First-principles data

## BiSBr [P21/m]
LDA results
cell volume V (6 atoms): 169.9 Å³

## Sr2AuSn [Amm2]
PBEsol results
unit cell volume (8 atoms): 252.6 Å³

## InCu2Sn4 [R-3m]
PBEsol results
volume of the unit cell (hexagonal axes): 472.7 Å³
number of atoms in the cell: 21

## HfPtTi2S8 [P3m1]
r²SCAN+rVV10 results
unit cell volume: 240.9 Å³
number of formula units Z: 1

## NaBa2Bi3 [I4mm]
r²SCAN+rVV10 results
volume of the conventional unit cell (Z = 2): 429.8 Å³
volume per atom: 35.82 Å³

## MgZrCo4 [F-43m]
HSE06 results
unit-cell volume: 343.8 Å³
number of atoms in the cell: 24

## CdSnP2 [P3m1]
PET-OMat-S (machine-learned potential) results
unit cell volume (4 atoms): 106.4 Å³
volume per atom: 26.59 Å³

## Ge9C [R3m]
HSE06 results
unit cell volume (hexagonal axes): 622.6 Å³
number of atoms in the cell: 30
volume per atom: 20.75 Å³

## Pb3SnSeTe3 [P4/mmm]
r2SCAN results
unit-cell volume: 263.4 Å³
number of atoms in the cell: 8

## Si3C [P-4m2]
GFN1-xTB (tight binding) results
unit cell volume (Z = 1): 64.15 Å³
volume per atom: 16.04 Å³

## ZrCoBN [P4/nmm]
r2SCAN results
unit cell volume: 80.80 Å³
number of formula units Z: 2
volume per atom: 10.10 Å³

## ZrTi2Ni [Cmcm]
r2SCAN results
unit-cell volume (Z = 4): 271.0 Å³
volume per atom: 16.94 Å³

## AuCu2Al [P4/mmm]
LDA results
unit cell volume: 52.68 Å³
number of formula units Z: 1
volume per atom: 13.17 Å³

## CuSiBS4 [I-4]
r²SCAN+rVV10 results
unit cell volume: 232.3 Å³
number of atoms in the cell: 14

## Al4MgZnO8 [F-43m]
LDA results
unit cell volume: 511.7 Å³
number of formula units Z: 4
volume per atom: 9.137 Å³

## Pd3TeSe [R3]
PET-OMat-S (machine-learned potential) results
cell volume (hexagonal axes, 15 atoms): 308.6 Å³

## MgB2GeN4 [I-42m]
SG4 results
unit cell volume (16 atoms): 134.3 Å³
volume per atom: 8.396 Å³

## PtCoGeSi [P4mm]
PBEsol results
unit cell volume: 53.87 Å³
number of formula units Z: 1

## YOsGe3 [I4mm]
PBEsol results
unit cell volume (10 atoms): 188.5 Å³

## MgSc2NbO5N [P1]
r2SCAN results
unit cell volume (Z = 1): 115.1 Å³

## Ta2CSeTe [P3m1]
rev-vdW-DF2 results
unit-cell volume: 91.76 Å³
number of formula units Z: 1

## Ti4Nb2HgSb [Pmmm]
r2SCAN results
cell volume V: 142.6 Å³
number of atoms in the cell: 8

## La2Ni4GeP3 [P4mm]
r2SCAN results
conventional cell volume: 159.1 Å³
number of formula units Z: 1

## Y2Au2S3O [Pm]
r2SCAN results
remark: doubtful: it relaxed to a cell whose proportions differ from the given one's by over 8%
conventional cell volume: 179.8 Å³
number of formula units Z: 1